Simulation summary

According to rev-vdW-DF2, Mg3Cd2S5 (space group R3m) has a unit-cell volume (hexagonal axes) of 620.9 Å³, a number of formula units Z of 3 and a volume per atom of 20.70 Å³.

According to BEEF-vdW, V2Ta3CN4 (space group P3m1, #156) has a unit-cell volume (Z = 1) of 102.6 Å³.

According to r²SCAN, Ga2Zn2SrBa2 (space group R-3m, #166) has a unit-cell volume (hexagonal axes, 21 atoms) of 712.1 Å³.

According to PET-OMAD-S (machine-learned potential), In3Ga2AlSb6 (space group C222) has a unit-cell volume (24 atoms) of 758.0 Å³.

At the PET-OMat-S (machine-learned potential) level, Ru5Rh (space group C2/m) shows a unit-cell volume (24 atoms) of 331.4 Å³.

According to r²SCAN, Zn5Hg2S7 (space group I-4m2, #119) has a unit-cell volume of 595.0 Å³, a number of formula units Z of 2 and a volume per atom of 21.25 Å³.

According to SevenNet-l3i5 (machine-learned potential), La2ScZn (space group P4mm) has a unit-cell volume of 113.7 Å³ and a number of formula units Z of 1.

At the vdW-DF3-opt1 level, GaInSSe (space group P3m1, #156) shows a unit-cell volume of 99.99 Å³ and a number of atoms in the cell of 4.

According to PET-OMat-S (machine-learned potential), Cu3CdMg2O6 (space group P3m1, #156) has a unit-cell volume of 123.2 Å³ and a number of formula units Z of 1.

According to r2SCAN-L, tungsten monosulfide (space group P-6m2, #187) has a unit-cell volume of 29.16 Å³, a number of formula units Z of 1 and a volume per atom of 14.58 Å³.

According to r²SCAN, Zn2Au4Mg2Ba3 (space group P-3m1, #164) has a unit-cell volume (11 atoms) of 308.4 Å³.

At the DFT-LDA level, Si2Cl (space group R-3m) shows a unit-cell volume (hexagonal axes) of 401.7 Å³ and a number of formula units Z of 6.

According to r²SCAN, CaBa2O3 (space group Immm, #71) has a unit-cell volume (Z = 2) of 224.5 Å³ and a volume per atom of 18.71 Å³.

At the SCAN level, perovskite TcCaO3 shows a unit-cell volume of 230.6 Å³ and a number of atoms in the cell of 20.

At the r²SCAN level, AgSb3P12 (space group Pnma) shows a unit-cell volume of 1553 Å³ and a number of atoms in the cell of 64.

At the HSE level, CdMgS2 (space group P-4m2, #115) shows a unit-cell volume of 96.14 Å³ and a number of formula units Z of 1.

According to r²SCAN, RhFe2 (space group P-3m1, #164) has a unit-cell volume of 77.28 Å³ and a number of formula units Z of 2.

At the r2SCAN+U level, Ti2Mn3Li5O10 (space group P-1, #2) shows a unit-cell volume of 190.4 Å³, a number of formula units Z of 1 and a volume per atom of 9.520 Å³.

According to r²SCAN, Sn3Si2C3 (space group Fmm2) has a unit-cell volume (32 atoms) of 564.7 Å³.

At the TM level, ZnCsP (space group P6_3/mmc, #194) shows a unit-cell volume (Z = 2) of 164.5 Å³.

At the r2SCAN+D3(BJ)-ATM level, NaMoSO (space group R3m) shows a unit-cell volume (hexagonal axes) of 161.5 Å³, a number of formula units Z of 3 and a volume per atom of 13.46 Å³.

At the GGA-PBEsol level, La4Si2PSe2 (space group P-3m1, #164) shows a unit-cell volume (9 atoms) of 226.0 Å³.

At the r²SCAN level, Li2CrO3 (space group C2/m) shows a unit-cell volume (48 atoms) of 394.6 Å³.

According to r²SCAN, W2GaNaO8 (space group P-3m1, #164) has a unit-cell volume of 174.0 Å³ and a number of formula units Z of 1.

At the AM05 level, HgCuAgSiSe4 (space group I-4, #82) shows a unit-cell volume of 380.3 Å³ and a number of atoms in the cell of 16.

At the r²SCAN level, Hf3Ge (space group Pm-3m, #221) shows a unit-cell volume (4 atoms) of 78.74 Å³.

At the GGA-PBEsol level, ordered Si1.5Ge1.5N4 (space group R-3m, #166) shows a unit-cell volume (hexagonal axes, 42 atoms) of 381.3 Å³.

According to SevenNet-0+D3(BJ) (machine-learned potential), Zr2ScLiO6 (space group R3, #146) has a unit-cell volume (hexagonal axes, Z = 3) of 361.1 Å³.

According to GGA-PBEsol, HgPbSe2 (space group P3m1, #156) has a unit-cell volume (Z = 1) of 133.5 Å³.

According to rev-vdW-DF2, SnTiHf2S6Se2 (space group Cm, #8) has a unit-cell volume (24 atoms) of 537.7 Å³.

At the GGA-PBEsol level, AgV3 (space group Cmmm, #65) shows a unit-cell volume (8 atoms) of 111.2 Å³.

According to HSE, Mo2NbZrGe2 (space group Pmn2_1, #31) has a unit-cell volume of 198.9 Å³ and a number of atoms in the cell of 12.